First-principles data

With r²SCAN, we obtain for WReB4 (Pmm2) a unit cell volume (6 atoms) of 55.86 Å³.

Calculations on CdN2F2 (C2/m) with rVV10 yield a unit cell volume of 162.2 Å³ and a number of atoms in the cell of 10.

Calculations on Ba5SnS6 (C2/m) with r²SCAN yield a unit cell volume of 762.8 Å³ and a number of atoms in the cell of 24.

With SevenNet-0 (machine-learned potential), we obtain for La2Pd2PNO2 (P4mm) (remark: doubtful: it relaxed to a cell whose proportions differ from the given one's by over 8%) a unit cell volume (Z = 1) of 136.4 Å³ and a volume per atom of 17.05 Å³.